Simulation summary

Compound & Symmetry & System & Functional & Result & lab value \\
\hline
Ni3 Y2 Zn14 & #166 & - & r2SCAN & calculated density 7.55 g/cm^3; formation energy ΔEcp relative to the most competing phases -40 meV per atom; cohesive energy 2.60 eV per atom; DOS at EF 0.37 per eV per atom & - \\
Cs2 Pt3 Se4 & #69 & - & PBE & formation energy per atom -0.72 eV per atom & - \\
rhombohedral BaTiO3 & - & (0001) plane strained biaxially by +1% & TPSS & calculated band gap 2.60 eV & BaTiO3 (P4mm): band gap 3.3 eV (n-type) \\
NiSeS & P213 & double counting: fixed, kelvin: 600 & PBEsol+DMFT at 600 K with a fixed double counting, paramagnetic & m*/m_DFT from DMFT 1.8; coefficient of the T-linear electronic heat capacity per formula unit in DMFT 11.0 mJ/(mol K²); largest long-lived local moment along one axis in paramagnetic DMFT 0.4 μ_B; largest equal-time local moment ⟨m_z²⟩^(1/2) from dynamical mean-field theory (DMFT) 1.12 μ_B & - \\